Calculated properties

formula & symmetry & system & method & result \\
\hline
tantalum hafnium carbide (Ta$_3$HfC$_4$) & I4/mmm & - & PBEsol & stiffness matrix element C33 715.9 GPa; stiffness matrix element C44 183.8 GPa; Poisson's ratio (Voigt–Reuss–Hill average) 0.219; isotropic aggregate V$_P$ 6.589 km/s; transverse acoustic velocity v$_T$ in polycrystalline form 3.954 km/s; elastic-constant Debye temperature T$_D$ 581.9 K \\
CaRuAl$_2$ intermetallic & Cmcm & - & r2SCAN & crystallographic density D$_x$ 4.06 g cm⁻³; E$_{compound}$ − E$_{competing}$ phases 141 meV atom⁻¹; cohesive energy E$_c$ 4.33 eV atom⁻¹; Fermi-level density of states 0.61 per eV per atom \\
ordered SnS$_{0.5}$Se$_{0.5}$ & Amm2 & nanosheet, 1 layer thick & r²SCAN+rVV10 & cleaving energy 0.49 J m⁻² \\
thallium titanium fluoride (Tl$_2$TiF$_6$) & P$\bar{3}$m1 & - & HSE06 & volume 17.3 Å³/atom \\
Ni$_2$SiP$_3$ & P2$_1$ & wavelength: 633, thickness: 10 & PBEsol & minimum plasma frequency over polarization directions 2.84 eV; ratio of the second-largest to the largest principal plasma energy 0.95; reflectance (633 nm) 54 %; quasi-static Q$_{LSPR}$ (−ε$_1$/ε$_2$) at 633 nm 0.00; color coordinate L* 81; colour coordinate a* -3 \\
Sr2MnMoO6 & P21/c & - & r2SCAN & theoretical bandgap energy 0.61 eV \\
RbBi$_2$IF$_6$ & Cmmm & - & r²SCAN+rVV10 & crystallographic density D$_x$ 6.25 g cm⁻³; E$_{compound}$ − E$_{competing}$ phases 13 meV atom⁻¹; cohesive energy E$_c$ 3.74 eV atom⁻¹ \\
PdAl$_2$ intermetallic & Fm$\bar{3}$m & - & r2SCAN & crystallographic density D$_x$ 5.18 g cm⁻³; E$_{compound}$ − E$_{competing}$ phases 39 meV atom⁻¹; cohesive energy E$_c$ 4.39 eV atom⁻¹; Fermi-level density of states 0.37 per eV per atom \\
PdICl & P2$_1$/c & - & HSE06 & theoretical min. direct gap 1.78 eV \\
cinnabar-type HgSe & P3$_2$21 & - & r²SCAN with spin-orbit coupling & single-axis share of the spin texture at the conduction band minimum in r²SCAN 46 %; spin splitting at the bottom of the conduction band with the r2SCAN meta-GGA 0.000 meV; fraction of the valence-band-edge spin texture along a single axis (r2SCAN) 45 %; r2SCAN spin splitting at the valence band maximum 32 meV; Rashba parameter at the conduction band minimum (r2SCAN) 0.06 eV Å \\
B$_2$NP & P$\bar{4}$m2 & under uniaxial strain of +3% in the [001] direction & PET-MAD-S 1.6 (machine-learned potential) & volume 8.9 Å³/atom \\
ordered InTe$_{0.5}$Se$_{0.5}$ & R3m & nanosheet, 1 layer thick & MACE-MPA-0+D3(BJ) (machine-learned potential) & cleaving energy 0.30 J m⁻² \\